DFT results

Calculations on the (100) facet of stephanite (Ag₅SbS₄) with r2SCAN+rVV10 yield a surface energy of 0.5 J/m².